Q: What does r2SCAN give for NaBrF₆ [R-3]?
A: The field gradient Vzz (Na) is -0.20 ×10²¹ V/m², the field gradient's asymmetry (Na) is 0.00, the quadrupole coupling size (Na) is 0.504 MHz, the highest NQR line (Na) is 0.252 MHz, the field gradient Vzz (Br) is -0.24 ×10²¹ V/m² and the field gradient's asymmetry (Br) is 0.00.

Q: What does r2SCAN+rVV10 give for La₄Cu₃Sb₈ [I-42m]?
A: The field gradient Vzz (La) is -1.77 ×10²¹ V/m², the field gradient's asymmetry (La) is 1, the quadrupole coupling size (La) is 8.80 MHz and the highest NQR line (La) is 1.69 MHz.

Q: What does r2SCAN+rVV10 give for FrRuCl₆ [R-3m]?
A: The field gradient Vzz (Cl) is 18.7 ×10²¹ V/m², the field gradient's asymmetry (Cl) is 0.02, the quadrupole coupling size (Cl) is 36.9 MHz and the highest NQR line (Cl) is 18.5 MHz.

Q: What does r2SCAN+U+rVV10 give for TiRuCl₆ [P31m]?
A: The field gradient Vzz (Ti) is -4.80 ×10²¹ V/m², the field gradient's asymmetry (Ti) is 0.00, the quadrupole coupling size (Ti) is 28.7 MHz, the highest NQR line (Ti) is 6.15 MHz, the field gradient Vzz (Ru) is 7.96 ×10²¹ V/m² and the field gradient's asymmetry (Ru) is 0.00.

Task: estimate the r2SCAN result for Ni₆GeSi [P4/mmm].
Answer: field gradient Vzz (Ge) -0.30 ×10²¹ V/m², field gradient's asymmetry (Ge) 0.00, quadrupole coupling size (Ge) 1.43 MHz, highest NQR line (Ge) 0.239 MHz, field gradient Vzz (Si) -0.43 ×10²¹ V/m² and field gradient's asymmetry (Si) 0.00

Q: What does r2SCAN+rVV10 give for C₁₆H₁₃BrO [P-1]?
A: The field gradient Vzz (O) is -17.2 ×10²¹ V/m², the field gradient's asymmetry (O) is 0.14, the quadrupole coupling size (O) is 10.7 MHz, the highest NQR line (O) is 3.19 MHz, the field gradient Vzz (Br) is 72.3 ×10²¹ V/m² and the field gradient's asymmetry (Br) is 0.12.

Q: What does r2SCAN give for Mg₂Pt₃Zn₂ [C2/m]?
A: The field gradient Vzz (Mg) is 1.72 ×10²¹ V/m², the field gradient's asymmetry (Mg) is 0.04, the quadrupole coupling size (Mg) is 8.29 MHz, the highest NQR line (Mg) is 2.49 MHz, the field gradient Vzz (Zn) is -5.23 ×10²¹ V/m² and the field gradient's asymmetry (Zn) is 0.10.

Task: estimate the r2SCAN+rVV10 result for Sr₃S₂I₂ [C2/m].
Answer: field gradient Vzz (S) -0.51 ×10²¹ V/m², field gradient's asymmetry (S) 0.25, quadrupole coupling size (S) 0.857 MHz, highest NQR line (S) 0.433 MHz, field gradient Vzz (I) 8.19 ×10²¹ V/m² and field gradient's asymmetry (I) 0.97

Q: What does r2SCAN give for TaNi₉Sn₂ [P4/mmm]?
A: The field gradient Vzz (Ta) is 4.69 ×10²¹ V/m², the field gradient's asymmetry (Ta) is 0.00, the quadrupole coupling size (Ta) is 360 MHz, the highest NQR line (Ta) is 77.1 MHz, the field gradient Vzz (Sn) is 1.27 ×10²¹ V/m² and the field gradient's asymmetry (Sn) is 0.00.

Task: estimate the r2SCAN result for NbFe4Co [F-43m].
Answer: field gradient Vzz (Nb) 0.00 ×10²¹ V/m², field gradient Vzz (Fe) -5.93 ×10²¹ V/m², field gradient's asymmetry (Fe) 0.00 and field gradient Vzz (Co) 0.00 ×10²¹ V/m²

Q: What does r2SCAN give for DyPtP [P-6m2]?
A: The field gradient Vzz (P) is -4.37 ×10²¹ V/m² and the field gradient's asymmetry (P) is 0.00.

Task: estimate the r2SCAN result for Li2(OH)I [Pnma].
Answer: field gradient Vzz (I) 8.67 ×10²¹ V/m², field gradient's asymmetry (I) 0.36, quadrupole coupling size (I) 144 MHz and highest NQR line (I) 42.2 MHz

Q: What does r2SCAN give for La₁₀Ga₃As₃ [P-62m]?
A: The field gradient Vzz (Ga) is 2.73 ×10²¹ V/m², the field gradient's asymmetry (Ga) is 0.18, the quadrupole coupling size (Ga) is 11.3 MHz, the highest NQR line (Ga) is 5.67 MHz, the field gradient Vzz (As) is 6.62 ×10²¹ V/m² and the field gradient's asymmetry (As) is 0.61.

Task: estimate the r2SCAN result for MnPd₄Au₄ [I4/mmm].
Answer: field gradient Vzz (Mn) -0.41 ×10²¹ V/m², field gradient's asymmetry (Mn) 0.00, quadrupole coupling size (Mn) 3.27 MHz, highest NQR line (Mn) 0.982 MHz, field gradient Vzz (Pd) -2.36 ×10²¹ V/m² and field gradient's asymmetry (Pd) 0.19

Task: estimate the r2SCAN result for CdZn₃O₄ [Pmn2₁].
Answer: field gradient Vzz (Cd) 2.04 ×10²¹ V/m² and field gradient's asymmetry (Cd) 0.26

Q: What does r2SCAN give for ScNi2P2 [I4/mmm]?
A: The field gradient Vzz (Sc) is -0.83 ×10²¹ V/m², the field gradient's asymmetry (Sc) is 0.00, the quadrupole coupling size (Sc) is 4.44 MHz, the highest NQR line (Sc) is 0.951 MHz, the field gradient Vzz (Ni) is 1.09 ×10²¹ V/m² and the field gradient's asymmetry (Ni) is 0.00.

Task: estimate the r2SCAN+U result for TlBa₂LaCu₂O₇ [Pmm2].
Answer: field gradient Vzz (Tl) -40.6 ×10²¹ V/m², field gradient's asymmetry (Tl) 0.82, field gradient Vzz (Ba) -6.50 ×10²¹ V/m², field gradient's asymmetry (Ba) 0.15, quadrupole coupling size (Ba) 37.1 MHz and highest NQR line (Ba) 18.6 MHz

Q: What does r2SCAN give for Zr₈Cu₃Ag [P4/mmm]?
A: The field gradient Vzz (Ag) is -4.45 ×10²¹ V/m² and the field gradient's asymmetry (Ag) is 0.00.

Task: estimate the r2SCAN result for Sr2Au7Bi [P-4m2].
Answer: field gradient Vzz (Sr) 4.11 ×10²¹ V/m², field gradient's asymmetry (Sr) 0.01, quadrupole coupling size (Sr) 30.3 MHz, highest NQR line (Sr) 5.06 MHz, field gradient Vzz (Bi) -36.0 ×10²¹ V/m² and field gradient's asymmetry (Bi) 0.00

Task: estimate the r2SCAN result for La₂MgZn₄Al₃ [P-4m2].
Answer: field gradient Vzz (La) 6.40 ×10²¹ V/m², field gradient's asymmetry (La) 0.56, quadrupole coupling size (La) 31.9 MHz, highest NQR line (La) 6.61 MHz, field gradient Vzz (Mg) -0.72 ×10²¹ V/m² and field gradient's asymmetry (Mg) 0.00

Q: What does r2SCAN give for Ba2Ag3In2 [Cmcm]?
A: The field gradient Vzz (In) is -5.91 ×10²¹ V/m², the field gradient's asymmetry (In) is 0.76, the quadrupole coupling size (In) is 110 MHz and the highest NQR line (In) is 17.5 MHz.

Q: What does r2SCAN give for FrK₂PtO₂ [Pnnm]?
A: The field gradient Vzz (Fr) is 34.3 ×10²¹ V/m², the field gradient's asymmetry (Fr) is 0.10, the field gradient Vzz (K) is 4.05 ×10²¹ V/m², the field gradient's asymmetry (K) is 0.23, the quadrupole coupling size (K) is 5.91 MHz and the highest NQR line (K) is 2.98 MHz.

Task: estimate the r2SCAN result for CrV₂Te₄ [Cm].
Answer: field gradient Vzz (Cr) -0.90 ×10²¹ V/m², field gradient's asymmetry (Cr) 0.13, quadrupole coupling size (Cr) 3.28 MHz and highest NQR line (Cr) 1.64 MHz

Task: estimate the r2SCAN+U result for CsNaNpF₆ [P-31c].
Answer: field gradient Vzz (Cs) -3.91 ×10²¹ V/m², field gradient's asymmetry (Cs) 0.00, quadrupole coupling size (Cs) 0.325 MHz, highest NQR line (Cs) 0.070 MHz, field gradient Vzz (Na) 0.18 ×10²¹ V/m² and field gradient's asymmetry (Na) 0.00